DFT results

Within r²SCAN, V3Mn8Al (P3m1) is found to have a local magnetic moment on Al of -0.04 μB. Ti3VGa2 (Cmmm) was studied in r²SCAN, where its local magnetic moment on V equals 1.55 μB. Within r2SCAN+rVV10, VBSe3 (R-3) is found to have a local magnetic moment on V of 1.38 μB and a local magnetic moment on Se of -0.08 μB. TiMo3N4 (Pm-3m) was studied in r²SCAN, where its local magnetic moment on Ti equals -0.04 μB. MnAuZn2 (I4/mmm) was studied in r²SCAN, where its local magnetic moment on Mn equals 4.01 μB, its local magnetic moment on Au equals 0.05 μB and its local magnetic moment on Zn equals -0.03 μB. Within r2SCAN+U, Ba2VO(PO4)2 (C2/c) is found to have a local magnetic moment on V of 0.71 μB. Within r²SCAN, CaCo4Sn4Ge2 (I-42m) is found to have a local magnetic moment on Co of 0.12 μB. CrFe2Ni (Cmm2) was studied in r²SCAN, where its local magnetic moment on Cr equals -0.30 μB and its local magnetic moment on Ni equals 0.48 μB. TiPtP (P-62m) was studied in r²SCAN, where its local magnetic moment on Ti equals 0.14 μB. Within r²SCAN, Li4EuN2 (I41/amd) is found to have a local magnetic moment on Eu of 6.58 μB and a local magnetic moment on N of -0.07 μB. CoMn5O12 (C2/m) was studied in r2SCAN+U+rVV10, where its local magnetic moment on Co equals 1.19 μB. WFePt6 (C2/m) was studied in r²SCAN, where its local magnetic moment on W equals 0.03 μB and its local magnetic moment on Fe equals 3.53 μB. LaCeMo2O8 (I-4) was studied in r2SCAN+U, where its local magnetic moment on Ce equals 0.96 μB. Within r2SCAN+rVV10, Rb2NpCl4F2 (C2/m) is found to have a local magnetic moment on Np of 2.51 μB. Within r²SCAN, ScMn6Ge6 (Immm) is found to have a local magnetic moment on Sc of -0.32 μB. KTlPuCl6 (P-31c) was studied in r2SCAN+rVV10, where its local magnetic moment on Pu equals 3.87 μB.